First-principles data

According to DFT (r2SCAN), HfMo2VC4 (space group #139) has a volume of the conventional unit cell (Z = 2) of 168.0 Å³ and a volume per atom of 10.50 Å³. According to PET-OMat-S (machine-learned potential), Fe2PtPdB2 (space group #42) has a volume of the unit cell of 259.7 Å³ and a number of formula units Z of 4. According to r2SCAN+rVV10, hexagonal GST-147 (space group #164) has a conventional cell volume of 379.9 Å³ and a number of formula units Z of 1. According to CHGNet 0.3.0 (machine-learned potential), HfSnSe4 (space group #65) has a unit cell volume (12 atoms) of 335.0 Å³. According to PET-MAD-S 1.6 (machine-learned potential), Cs2CaI3Cl (space group #71) has a unit cell volume (14 atoms) of 651.1 Å³. According to DFT-PBEsol, HfZrNb2O8 (space group #121) has a cell volume V (24 atoms) of 254.6 Å³. At the DFT (r2SCAN) level, La4Ga3Si (space group Pmm2) shows a cell volume V of 220.6 Å³ and a number of formula units Z of 1. According to r2SCAN+D3(BJ)-ATM, Cd4SnSiO8 (space group #82) has a cell volume (28 atoms) of 406.3 Å³ and a volume per atom of 14.51 Å³. At the BEEF-vdW level, Sr5Se4Te (space group #71) shows a volume of the unit cell of 665.8 Å³ and a number of formula units Z of 2. At the SevenNet-l3i5 (machine-learned potential) level, Y2TaNbO8 (space group #21) shows a unit cell volume (24 atoms) of 364.1 Å³. According to PBE+D3, B1 potassium bromide has a unit cell volume of 302.5 Å³ and a number of formula units Z of 4. According to hybrid DFT (HSE06), Sc2Ni3Rh3B4 (space group Cmmm) has a volume of the conventional unit cell (24 atoms) of 274.6 Å³. At the DFT (LDA) level, C15 TaV2 (space group Fd-3m) shows a cell volume (Z = 8) of 341.5 Å³. According to r2SCAN+rVV10, Mg3Zn3Se5Te (space group #156) has a conventional cell volume (12 atoms) of 302.3 Å³. At the r2SCAN+rVV10 level, K4Ce3ScS8 (space group R-3m) shows a volume of the unit cell (hexagonal axes, Z = 3) of 1281 Å³. According to DFT-PBEsol, ZrTi4N5 (space group #166) has a unit-cell volume (hexagonal axes) of 294.1 Å³ and a number of atoms in the cell of 30. At the DFT (LDA) level, Sr2HfZrS2O4 (space group I4/m) shows a cell volume (20 atoms) of 326.3 Å³. According to DFT (r2SCAN), La2Ag3Au (space group Pmm2) has a unit cell volume (6 atoms) of 147.8 Å³. At the TPSS level, VWIr2 (space group #65) shows a unit-cell volume of 114.7 Å³, a number of formula units Z of 2 and a volume per atom of 14.33 Å³. At the DFT (r2SCAN) level, LiCaCu2As2 (space group P-3m1) shows a unit-cell volume of 100.8 Å³ and a number of atoms in the cell of 6. According to r2SCAN+D3, CaZn2P2 (space group P-3m1) has a unit cell volume of 93.10 Å³ and a number of formula units Z of 1. At the DFT (r2SCAN) level, Sr2PtO4 (space group #74) shows a unit-cell volume of 448.2 Å³, a number of formula units Z of 4 and a volume per atom of 16.01 Å³. At the DFT (r2SCAN) level, BAl2InSb2As2 (space group #3) shows a cell volume (Z = 1) of 196.3 Å³. At the DFT (r2SCAN) level, ScMnCo4 (space group #65) shows a volume of the conventional unit cell of 163.1 Å³ and a number of formula units Z of 2. According to DFT (r2SCAN), RbCo5S8 (space group C2/m) has a volume of the conventional unit cell of 457.5 Å³ and a number of formula units Z of 2. At the PBE+D3(BJ) level, VSnS4 (space group #10) shows a unit-cell volume of 116.9 Å³ and a number of atoms in the cell of 6. According to DFT-PBEsol, sodium orthoborate (space group #36) has a unit cell volume (28 atoms) of 336.3 Å³ and a volume per atom of 12.01 Å³. At the MACE-MPA-0 (machine-learned potential) level, HfThSi2O8 (space group I-4m2) shows a conventional cell volume (Z = 2) of 297.1 Å³. At the DFT (r2SCAN) level, post-spinel NaRu2O4 shows a cell volume of 297.4 Å³ and a number of atoms in the cell of 28. At the SevenNet-l3i5 (machine-learned potential) level, SnGe3O8 (space group #3) shows a conventional cell volume (12 atoms) of 122.6 Å³. According to PET-OMAD-S (machine-learned potential), Ge3Si (space group #156) has a cell volume of 87.82 Å³, a number of formula units Z of 1 and a volume per atom of 21.95 Å³. At the DFT (LDA) level, Si8Ge7C (space group #216) shows a cell volume (64 atoms) of 1218 Å³ and a volume per atom of 19.03 Å³.